DFT results

Pa3HfCo4Sn4 in P-43m, no. 215 by r2SCAN => net spin moment 0.0 μB/atom
CaHg(CO3)2 in R-3, no. 148 by r2SCAN => net spin moment 0.0 μB/atom
Tl3FeCl5 in I4/mcm, no. 140 by PBE => net spin moment 0.0 μB/atom
NaMnP in P4/nmm, no. 129 by r²SCAN+rVV10 => net spin moment 0.0 μB/atom
PCl4 in P21, no. 4 by r²SCAN+D4 => net spin moment 0.0 μB/atom
KScSnS4 in P21/m, no. 11 by PBE => net spin moment 0.0 μB/atom
HgICl in Pmmn, no. 59 by rev-vdW-DF2 => net spin moment 0.0 μB/atom
RbBa4Zn2Al3Bi in P-6m2, no. 187 by r2SCAN => net spin moment 0.0 μB/atom
GeHCl3 in P21/c by r²SCAN+D4 => net spin moment 0.0 μB/atom
GdB6 in Pm-3m by PBE => net spin moment 0.0 μB/atom
C15 NaPt2 by r2SCAN => net spin moment 0.0 μB/atom
AgLuS2 in I41md by r2SCAN => net spin moment 0.0 μB/atom
SBr2 in Fdd2, no. 43 by r²SCAN+rVV10 => net spin moment 0.0 μB/atom
Bi3O3(OH)F2 in P1 by r2SCAN => net spin moment 0.0 μB/atom
K2AgCuF6 in R3 by r2SCAN (remark: the magnetic order is undecided) => net spin moment 0.2 μB/atom
ZrNF in P21/c, no. 14 by r2SCAN => net spin moment 0.0 μB/atom
TaBO4 in I41/a, no. 88 by r2SCAN => net spin moment 0.0 μB/atom
CdSnAs2 in R-3m, no. 166 by r²SCAN+rVV10 => net spin moment 0.0 μB/atom
YbPdSn in Pnma by r2SCAN => net spin moment 0.0 μB/atom
LiSrF3 in Pm-3m, no. 221 by r2SCAN => net spin moment 0.0 μB/atom
K2Na2BaP2 in R-3m by r²SCAN+rVV10 => net spin moment 0.0 μB/atom
LiY(CN2)2 in Pbcn, no. 60 by r²SCAN+rVV10 => net spin moment 0.0 μB/atom
CaIr2B2 in Fddd, no. 70 by r2SCAN => net spin moment 0.0 μB/atom
FeAl in I4/mmm, no. 139 by r2SCAN => net spin moment 1.1 μB/atom